Calculated properties

CsKCuSb (Cmcm) by r²SCAN+rVV10 shifted to the HSE06 gap → computed onset above band gap 0.90 eV, onset of direct absorption at 10 per μm 2.64 eV, direct absorption at 589 nm 1.0 per μm, efficiency of an ideal solar cell 0.5 μm thick by direct absorption 16.2 %
Sc3NbN4 (Cmmm, no. 65) by r²SCAN → volume 11 Å³ per atom
Ba2Rh12Sb7 (P-6, no. 174) by r²SCAN, harmonic → top of the phonon spectrum by r2SCAN 243 cm⁻¹, lowest phonon among the waves that double the cell (negative if imaginary) by r2SCAN 19 cm⁻¹, ratio of the lowest phonon gap's upper edge to its lower (1 if there is no gap) by r2SCAN 1.04, root-mean-square displacement of Sb along one axis at 0 K by r2SCAN 0.0356 Å, mean frequency of Sb's vibrations by r2SCAN 149 cm⁻¹, mean force constant of Sb by r2SCAN 189 N/m
TaPt2 (Immm, no. 71), at 6 GPa by HSEsol (remark: without LO-TO splitting) → highest zone-center phonon frequency 187 cm⁻¹
Mn6CN (R-3, no. 148) by r²SCAN → mean Bader basin volume (Mn) 12.4 Å³, mean Bader basin volume (C) 10.6 Å³, mean Bader basin volume (N) 9.8 Å³
G-phase MnAl12, +1.5% biaxial strain in the (001) plane by PBEsol → density of states within about 0.4 eV of the Fermi level 0.311 states/eV per atom, energy relative to the unstrained cell 4.351 meV/atom, mean in-plane stress, positive in tension 2.820 GPa
K2ZrO3 (potassium metazirconate) (Pnma, no. 62) by r²SCAN → rms displacement at 298 K (O, a) 0.110 Å, rms displacement at 298 K (O, b) 0.116 Å, rms displacement at 298 K (O, c) 0.133 Å
C9H10N4S2 (P-1, no. 2), H vacancy, site 2i at 0.13 0.06 0.0 by r²SCAN+rVV10 with HSE06 band edges (remark: further charges may be stable) → zero phonon line (hole capture at charge -1) 2.96 eV, relaxation energy (hole capture at charge -1) 0.31 eV, mean phonon energy (hole capture at charge -1) 105 meV, classical barrier to nonradiative capture (hole capture at charge -1) 5.74 eV, emission peak if radiative (hole capture at charge -1) 2.66 eV, emission width at 300 K (hole capture at charge -1) 0.43 eV
BaVSe2S (Amm2, no. 38), V 2p, reference: vanadium, in space group 229 by r²SCAN → binding energy from the Fermi level 512.15 eV, binding energy shift 0.05 eV, initial state part of the shift 0.72 eV, screening part of the shift -0.67 eV
Na3CrH6 (R-3) by PET-OMat-S (machine-learned potential) → lowest optical phonon at the zone centre (negative if imaginary) 75.45 cm⁻¹
CrAu5 (Cmmm, no. 65), -2.25% biaxial strain in the (001) plane, other dimensions held by LDA → density of states within about 0.4 eV of the Fermi level 0.458 states/eV per atom, largest spin moment on one atom 3.506 μB
SrInF5 (C2/c, no. 15) by r²SCAN → energy above hull 0.0 meV/atom, cohesive energy 4.68 eV/atom, density 5.54 g/cm³
C54 titanium digermanide by r²SCAN → highest mode slope 4.2 cm-1/GPa, highest mode Gruneisen parameter 1.61, least Gruneisen parameter of modes from 50 cm-1 0.8, bulk modulus 119 GPa
Nb2SiC (P6_3/mmc, no. 194), on the lattice of Nb2GaC by PBEsol → resistivity at 300 K 21 μΩ cm
Cd4S3Te (Pm, no. 6) by LDA (remark: doubtful: it includes the strain energy of another functional's geometry) → formation energy -0.6 eV per atom
Zr2TiNbO (P4/mmm, no. 123) by r²SCAN → plasma frequency 4.53 eV, rms Fermi velocity 4.23 ×10⁵ m/s, resistivity times mean free path 10.9 ×10⁻¹⁶ Ω m², lowest plasma frequency 4.21 eV, highest plasma frequency 4.68 eV, resistivity times mean free path along best axis 10.4 ×10⁻¹⁶ Ω m²